formula & symmetry & theory & average on-site IFC (Y) [N/m] & average on-site IFC (Zr) [N/m] & average on-site IFC (O) [N/m] \\
\hline
monoclinic yttrium zirconium oxide (YZrO$_3$) & C2 & r²SCAN & 244 & 267 & 172 \\